Computed values

Calculations on Na$_4$CeAc$_3$S$_8$ (R-3m) with r2SCAN+rVV10 yield an Ac-site V$_{zz}$ of 12.5 ×10²¹ V/m² and a η$_Q$(Ac) of 0.26. With r2SCAN+rVV10, we obtain for KAgHgBr$_5$ (C2/c) an Ag-4d N(E$_F$) per eV per Ag atom of 0.42, a Hg-5d N(E$_F$) per eV per Hg atom of 0.036 and a Br-4p N(E$_F$) per eV per Br atom of 0.26.